Simulation summary

MgMnBr<sub>4</sub> (space group P2/m, No. 10)
functional: DFT-HSE06
calculated band gap of the monolayer: 4.51 eV